Calculated properties

PBEsol+DMFT predicts that cobalt monosilicide (CoSi) (Pnma) has a linear specific heat coefficient γ of 4.648 mJ/(mol K²). Measurements on CoSi (P213) find a Sommerfeld coefficient of 1.3 mJ/(mol K²).